Q: What does DFT-r2SCAN give for Ga₆Cu₄Ca (P6̄m2, no. 187)?
A: The cell volume V (11 atoms) is 173.1 Å³ and the volume per atom is 15.74 Å³.

Task: estimate the r2SCAN+rVV10 result for Cu₂NiSr (R3̄m, no. 166).
Answer: volume of the unit cell (hexagonal axes, Z = 3) 224.9 Å³ and volume per atom 18.74 Å³

Q: What does DFT-HSE06 give for IrTa (Cmcm, no. 63)?
A: The unit cell volume (8 atoms) is 131.1 Å³ and the volume per atom is 16.38 Å³.

Task: estimate the DFT-PBEsol result for CoRu₆Si₇ (P4/mmm, no. 123).
Answer: volume of the unit cell (14 atoms) 168.9 Å³

Q: What does DFT-r2SCAN give for ZnIn14Ga (Cmmm)?
A: The cell volume (32 atoms) is 801.9 Å³.

Task: estimate the r2SCAN+rVV10 result for LiPF₆·3H₂O (P6₃mc, no. 186).
Answer: volume of the unit cell (Z = 2) 301.6 Å³

Task: estimate the DFT-r2SCAN result for Ga₆Sr₄O₁₂S (I4̄3m, no. 217).
Answer: conventional cell volume 861.0 Å³ and number of atoms in the cell 46

Q: What does DFT-r2SCAN give for CsTaF3 (P63/mmc)?
A: The volume of the conventional unit cell is 186.6 Å³, the number of formula units Z is 2 and the volume per atom is 18.66 Å³.

Task: estimate the r2SCAN+U result for WFe₂O₆ (P4₂/mnm, no. 136).
Answer: unit cell volume (Z = 2) 193.1 Å³

Q: What does GAM give for BaMg₂SbBi (Cm, no. 8)?
A: The unit cell volume is 356.9 Å³, the number of atoms in the cell is 10 and the volume per atom is 35.69 Å³.

Q: What does PET-MAD-S 1.6+D3(BJ) (machine-learned potential) give for SiGeTe₂I₂ (P1̄, no. 2)?
A: The volume of the unit cell (12 atoms) is 432.7 Å³ and the volume per atom is 36.05 Å³.

Task: estimate the optPBE-vdW result for Ag₂NiIr₂ (R3̄m, no. 166).
Answer: cell volume V (hexagonal axes) 228.1 Å³ and number of formula units Z 3

Task: estimate the PET-OMat-S+D3(BJ) (machine-learned potential) result for Ca3P2O8 (C2/m).
Answer: conventional cell volume 297.7 Å³ and number of formula units Z 2

Task: estimate the r2SCAN+U result for VMnCa₂O₆ (P2₁/m, no. 11).
Answer: unit cell volume (Z = 2) 217.6 Å³

Task: estimate the BEEF-vdW result for Ti₂C (I4₁/amd, no. 141).
Answer: cell volume (Z = 4) 160.7 Å³

Q: What does DFT-r2SCAN give for Ti2Nb2C3 (R-3m)?
A: The cell volume (hexagonal axes, 21 atoms) is 252.6 Å³ and the volume per atom is 12.03 Å³.

Task: estimate the DFT-r2SCAN result for Sb2Ga2O4SeS (I4mm).
Answer: unit cell volume (Z = 2) 320.4 Å³ and volume per atom 16.02 Å³

Q: What does DFT-PBEsol give for Ga₅NAs₃P (R3m, no. 160)?
A: The volume of the conventional unit cell (hexagonal axes, 30 atoms) is 595.5 Å³.

Q: What does DFT-r2SCAN give for tetragonal SiS₂ (I4̄2d, no. 122)?
A: The cell volume is 267.3 Å³ and the number of atoms in the cell is 12.

Task: estimate the PBE+D3(BJ) result for TaWSe₃Te (P3m1, no. 156).
Answer: unit cell volume (6 atoms) 129.6 Å³

Task: estimate the DFT-r2SCAN result for Al2Se3 (R3).
Answer: unit cell volume (hexagonal axes) 750.1 Å³, number of atoms in the cell 30 and volume per atom 25.00 Å³

Task: estimate the r2SCAN+rVV10 result for RuLi₄H₆ (P4/mnc, no. 128).
Answer: unit cell volume (22 atoms) 201.7 Å³

Q: What does MACE-MPA-0 (machine-learned potential) give for HfZr2GeO8 (Amm2)?
A: The volume of the unit cell is 272.9 Å³, the number of atoms in the cell is 24 and the volume per atom is 11.37 Å³.

Q: What does r2SCAN+rVV10 give for C₁₆H₁₈CuN₄O₁₂ (P1̄, no. 2)?
A: The unit cell volume (51 atoms) is 444.2 Å³.

Task: estimate the DFT-HSE06 result for PbNi₄Sc (Cmmm, no. 65).
Answer: unit cell volume 177.2 Å³ and number of atoms in the cell 12

Q: What does DFT-PBEsol give for AlAg₂F₅ (Immm, no. 71)?
A: The volume of the unit cell (16 atoms) is 205.2 Å³.

Task: estimate the DFT-r2SCAN result for Co2Cu5 (I4/mmm).
Answer: conventional cell volume (Z = 2) 158.3 Å³

Task: estimate the MACE-MPA-0 (machine-learned potential) result for IrRu₅ (P6̄m2, no. 187).
Answer: conventional cell volume (Z = 1) 83.67 Å³

Task: estimate the DFT-PBE result for Al₁₂Mo₂WTi (P1̄, no. 2).
Answer: volume of the conventional unit cell 245.4 Å³ and number of atoms in the cell 16

Task: estimate the DFT-r2SCAN result for TaP₂ (C2/m, no. 12).
Answer: unit cell volume (12 atoms) 191.2 Å³

Task: estimate the PET-OMat-S (machine-learned potential) result for Pd3Ga7 (Im-3m).
Answer: unit cell volume (40 atoms) 713.7 Å³ and volume per atom 17.84 Å³

Q: What does PET-OMAD-S (machine-learned potential) give for GaInSTe (Pmn2₁, no. 31)?
A: The unit cell volume is 202.3 Å³ and the number of atoms in the cell is 8.